{"formula": "Nb4Al", "sg": "Fmmm", "xc": "PBEsol+DMFT", "Sommerfeld coefficient [mJ/(mol K²)]": 12.500}
{"formula": "TaMo3Se2S6", "sg": "Pmm2", "xc": "r2SCAN+rVV10", "energy above the hull (EAH) [meV/atom]": 3, "atomization energy per atom [eV/atom]": 5.17, "DOS at the Fermi level [per eV per atom]": 0.21, "bare linear specific-heat coefficient γ_b [mJ/(mol K²)]": 6.1, "mass density [g/cm^3]": 5.97, "formation energy with SOC [eV/atom]": -0.982}
{"formula": "Pt3AgZn4", "sg": "Pmmm", "xc": "r2SCAN", "energy above the hull (EAH) [meV/atom]": 47, "atomization energy per atom [eV/atom]": 3.69, "DOS at the Fermi level [per eV per atom]": 0.25, "bare linear specific-heat coefficient γ_b [mJ/(mol K²)]": 4.80, "mass density [g/cm^3]": 13.68, "formation energy with SOC [eV/atom]": -0.436}
{"formula": "Ti5Te", "sg": "P-62m", "xc": "r2SCAN", "energy above the hull (EAH) [meV/atom]": 151, "atomization energy per atom [eV/atom]": 4.43, "DOS at the Fermi level [per eV per atom]": 1.03, "bare linear specific-heat coefficient γ_b [mJ/(mol K²)]": 14.58, "mass density [g/cm^3]": 5.77, "formation energy with SOC [eV/atom]": -0.140}
{"formula": "Gd5In3", "sg": "I4/mcm", "xc": "r2SCAN", "energy above the hull (EAH) [meV/atom]": 9, "atomization energy per atom [eV/atom]": 3.92, "DOS at the Fermi level [per eV per atom]": 0.79, "bare linear specific-heat coefficient γ_b [mJ/(mol K²)]": 14.96, "mass density [g/cm^3]": 8.04}
{"formula": "IrPt", "sg": "P4/nmm", "xc": "r2SCAN", "energy above the hull (EAH) [meV/atom]": 15, "atomization energy per atom [eV/atom]": 6.39, "DOS at the Fermi level [per eV per atom]": 0.95, "bare linear specific-heat coefficient γ_b [mJ/(mol K²)]": 4.48, "mass density [g/cm^3]": 21.78, "formation energy with SOC [eV/atom]": 0.021}
{"formula": "huntite-type YGa3(BO3)4", "xc": "r2SCAN", "entropy of lattice vibrations at 50 K [J/(mol K)]": 12, "entropy of lattice vibrations at 100 K [J/(mol K)]": 58, "entropy of lattice vibrations at 200 K [J/(mol K)]": 174, "entropy of lattice vibrations at 298 K [J/(mol K)]": 284, "entropy of lattice vibrations at 600 K [J/(mol K)]": 540, "entropy of lattice vibrations at 1000 K [J/(mol K)]": 768}
{"formula": "TaMnRhPt", "sg": "Pmmm", "xc": "r2SCAN", "energy above the hull (EAH) [meV/atom]": 41, "atomization energy per atom [eV/atom]": 6.18, "DOS at the Fermi level [per eV per atom]": 0.50, "bare linear specific-heat coefficient γ_b [mJ/(mol K²)]": 4.72, "mass density [g/cm^3]": 14.95, "formation energy with SOC [eV/atom]": -0.602}